Computed values

## Al(100) [Fm$\bar{3}$m] contact on ZnSnSb$_{2}$(100) [I$\bar{4}$2d]
r2SCAN+rVV10 with HSE06 band edges results
remark: this method failed a lab check: a barrier's change between two metals on one substrate
n-type SBH: 0.299 eV
p-type SBH: 0.0636 eV